Simulation summary

Formula	Space group	Functional	Result
rubidium potassium molybdenum sulfide RbK2MoS4	C2, no. 5	r²SCAN+rVV10	E_hull 36 meV per atom; cohesive energy Ec 3.78 eV atom⁻¹; N(EF) 0.51 per eV per atom; band value of the electronic specific heat coefficient 9.68 mJ/(mol K²); mass per unit volume 2.79 g cm⁻³
Pd2AuGa	P4/mmm	r²SCAN	E_hull 19 meV per atom; cohesive energy Ec 4.08 eV atom⁻¹; N(EF) 0.30 per eV per atom; band value of the electronic specific heat coefficient 2.80 mJ/(mol K²); mass per unit volume 13.05 g cm⁻³; formation energy per atom including spin-orbit coupling -0.461 eV atom⁻¹
Ti2RhPdGa2 intermetallic	P-6m2, no. 187	r²SCAN	E_hull 7 meV per atom; cohesive energy Ec 4.83 eV atom⁻¹; N(EF) 0.49 per eV per atom; band value of the electronic specific heat coefficient 6.96 mJ/(mol K²); mass per unit volume 8.35 g cm⁻³
hafnium chromium germanide HfCrGe	I4/mmm, no. 139	r²SCAN	E_hull 0.0 meV per atom; cohesive energy Ec 5.10 eV atom⁻¹; N(EF) 0.39 per eV per atom; band value of the electronic specific heat coefficient 2.73 mJ/(mol K²); mass per unit volume 9.99 g cm⁻³; formation energy per atom including spin-orbit coupling -0.522 eV atom⁻¹
La3Cu2In4 intermetallic	C2/m, no. 12	r²SCAN	E_hull 17 meV per atom; cohesive energy Ec 3.76 eV atom⁻¹; N(EF) 0.63 per eV per atom; band value of the electronic specific heat coefficient 13.50 mJ/(mol K²); mass per unit volume 7.13 g cm⁻³
OsBe4Si	F-43m	r²SCAN	E_hull 0.0 meV per atom; cohesive energy Ec 5.02 eV atom⁻¹; N(EF) 0.004 per eV per atom; band value of the electronic specific heat coefficient 0.06 mJ/(mol K²); mass per unit volume 7.82 g cm⁻³; formation energy per atom including spin-orbit coupling -0.344 eV atom⁻¹
Sc4Ni2RhCu intermetallic	R-3m, no. 166	r²SCAN	E_hull 6 meV per atom; cohesive energy Ec 4.91 eV atom⁻¹; N(EF) 0.57 per eV per atom; band value of the electronic specific heat coefficient 10.80 mJ/(mol K²); mass per unit volume 5.94 g cm⁻³
zirconium platinum silicide Zr2Pt5Si3	Cmc21, no. 36	r²SCAN	E_hull 57 meV per atom; cohesive energy Ec 6.38 eV atom⁻¹; N(EF) 0.36 per eV per atom; band value of the electronic specific heat coefficient 8.6 mJ/(mol K²); mass per unit volume 12.96 g cm⁻³; formation energy per atom including spin-orbit coupling -0.983 eV atom⁻¹
barium copper phosphide BaCuP	P63/mmc, no. 194	r²SCAN	E_hull 0.0 meV per atom; cohesive energy Ec 3.99 eV atom⁻¹; N(EF) 0.08 per eV per atom; band value of the electronic specific heat coefficient 0.54 mJ/(mol K²); mass per unit volume 5.51 g cm⁻³
SrCdSn intermetallic	P63mc, no. 186	r²SCAN	E_hull 0.0 meV per atom; cohesive energy Ec 2.67 eV atom⁻¹; N(EF) 0.05 per eV per atom; band value of the electronic specific heat coefficient 0.36 mJ/(mol K²); mass per unit volume 6.03 g cm⁻³; formation energy per atom including spin-orbit coupling -0.631 eV atom⁻¹
calcium gadolinium oxide CaGdO2	R-3m, no. 166	r²SCAN	E_hull 111 meV per atom; cohesive energy Ec 6.00 eV atom⁻¹; N(EF) 0.26 per eV per atom; band value of the electronic specific heat coefficient 2.48 mJ/(mol K²); mass per unit volume 6.75 g cm⁻³
Pt2Sb	C2/m	r²SCAN	E_hull 64 meV per atom; cohesive energy Ec 4.91 eV atom⁻¹; N(EF) 0.50 per eV per atom; band value of the electronic specific heat coefficient 3.51 mJ/(mol K²); mass per unit volume 15.38 g cm⁻³; formation energy per atom including spin-orbit coupling -0.230 eV atom⁻¹
ordered TiTe1.5Se0.5	Pm, no. 6	r²SCAN+rVV10	E_hull 6 meV per atom; cohesive energy Ec 4.29 eV atom⁻¹; N(EF) 0.34 per eV per atom; band value of the electronic specific heat coefficient 2.40 mJ/(mol K²); mass per unit volume 5.88 g cm⁻³; formation energy per atom including spin-orbit coupling -0.945 eV atom⁻¹
Ca2AgZn3Al4 intermetallic	P-4m2, no. 115	r²SCAN	E_hull 49 meV per atom; cohesive energy Ec 2.86 eV atom⁻¹; N(EF) 0.36 per eV per atom; band value of the electronic specific heat coefficient 8.5 mJ/(mol K²); mass per unit volume 4.18 g cm⁻³
MgHf2Mo intermetallic	P4/mmm, no. 123	r²SCAN	E_hull 51 meV per atom; cohesive energy Ec 5.03 eV atom⁻¹; N(EF) 0.72 per eV per atom; band value of the electronic specific heat coefficient 6.80 mJ/(mol K²); mass per unit volume 9.78 g cm⁻³; formation energy per atom including spin-orbit coupling -0.020 eV atom⁻¹
Sr2NiRh3 intermetallic	R-3m, no. 166	r²SCAN	E_hull 10 meV per atom; cohesive energy Ec 4.31 eV atom⁻¹; N(EF) 0.84 per eV per atom; band value of the electronic specific heat coefficient 11.82 mJ/(mol K²); mass per unit volume 8.17 g cm⁻³
Mn3Co4Ga intermetallic	I4/mmm, no. 139	r²SCAN	E_hull 46 meV per atom; cohesive energy Ec 4.09 eV atom⁻¹; N(EF) 0.62 per eV per atom; band value of the electronic specific heat coefficient 11.76 mJ/(mol K²); mass per unit volume 8.54 g cm⁻³
NiCo2MnTe6	R3	r²SCAN	E_hull 110 meV per atom; cohesive energy Ec 3.26 eV atom⁻¹; N(EF) 0.37 per eV per atom; band value of the electronic specific heat coefficient 8.8 mJ/(mol K²); mass per unit volume 7.41 g cm⁻³; formation energy per atom including spin-orbit coupling -0.159 eV atom⁻¹
nickel zinc germanide NiZnGe	P4/nmm, no. 129	r²SCAN	E_hull 48 meV per atom; cohesive energy Ec 3.50 eV atom⁻¹; N(EF) 0.50 per eV per atom; band value of the electronic specific heat coefficient 3.54 mJ/(mol K²); mass per unit volume 7.75 g cm⁻³
SmMn4Al8 intermetallic	I4/mmm, no. 139	r²SCAN	E_hull 0.0 meV per atom; N(EF) 0.31 per eV per atom; band value of the electronic specific heat coefficient 9.6 mJ/(mol K²); mass per unit volume 4.77 g cm⁻³; μ_net without 4f moments 0.00 μB per formula unit
Ba6SrIr	C2/c	r²SCAN	E_hull 0.0 meV per atom; cohesive energy Ec 2.81 eV atom⁻¹; N(EF) 0.79 per eV per atom; band value of the electronic specific heat coefficient 14.88 mJ/(mol K²); mass per unit volume 3.96 g cm⁻³; formation energy per atom including spin-orbit coupling -0.149 eV atom⁻¹
vanadium gallium antimonide V6GaSb	Pm-3, no. 200	r²SCAN	E_hull 47 meV per atom; cohesive energy Ec 4.41 eV atom⁻¹; N(EF) 1.24 per eV per atom; band value of the electronic specific heat coefficient 23.36 mJ/(mol K²); mass per unit volume 7.26 g cm⁻³; formation energy per atom including spin-orbit coupling -0.230 eV atom⁻¹
scandium zinc sulfide Sc4ZnS2	Cmcm, no. 63	r²SCAN	E_hull 8 meV per atom; cohesive energy Ec 4.69 eV atom⁻¹; N(EF) 0.73 per eV per atom; band value of the electronic specific heat coefficient 11.97 mJ/(mol K²); mass per unit volume 3.75 g cm⁻³
CrPd3Au4 intermetallic	Immm, no. 71	r²SCAN	E_hull 3 meV per atom; cohesive energy Ec 3.82 eV atom⁻¹; N(EF) 0.42 per eV per atom; band value of the electronic specific heat coefficient 8.00 mJ/(mol K²); mass per unit volume 14.88 g cm⁻³; formation energy per atom including spin-orbit coupling -0.146 eV atom⁻¹